Calculated properties

Crystal; Space group; System; Theory; Remark; Result
Rh1 Zn3; I4/mmm, #139; -; r2SCAN; -; "ωp 5.74 eV; square root of the mean-square Fermi velocity 7.49 ×10⁵ m/s; λ × ρ0 11.4 ×10⁻¹⁶ Ω m²; smallest intraband plasma frequency 5.64 eV; plasma frequency along the direction where it is highest 5.93 eV; electrical resistivity times electron mean free path (ρ·λ) for transport along the best axis 10.3 ×10⁻¹⁶ Ω m²"
Ca4NiGa3; Pmm2; -; r2SCAN; -; "EFG Vzz (Ni) -1.75 ×10²¹ V/m²; asymmetry parameter of the electric field gradient at Ni 0.81; magnitude of e²qQ/h at the Ni site 6.87 MHz; max. NQR freq. (Ni) 3.80 MHz"
Ag2 Zn1; I4/mmm, #139; (100) plane strained biaxially by +2.4%; HSE12s; doubtful; energy difference ΔE with respect to the unstrained lattice 3.011 meV per atom
Ca1 Cl8 Ga2 Hg1; R-3, #148; -; r2SCAN+rVV10; -; effective mass of electrons 2.90 m₀
Hf1 N6 Ta1 Zr4; P3m1, #156; -; PET-MAD-S 1.6 (machine-learned potential); without LO-TO splitting; highest-frequency Γ mode without LO–TO splitting 679 cm^-1
Si1 Y2; Pnma, #62; -; r2SCAN; -; "bulk resistivity times mean free path along the axis where the product is largest 89.8 ×10⁻¹⁶ Ω m²; charge-current spin polarization Pj 28 %"
Ca5 S1 Se4; Immm, #71; -; r2SCAN+rVV10; -; mean atomic volume 25 Å3/atom
amorphous Pb19Al15La15Te51 oxide; -; -; r2SCAN+rVV10; "a learned potential made the glass; this method failed its lab check; its conductivities tend to be low"; thermal conductivity at 600 K from Allen-Feldman theory 0.507 W/m-K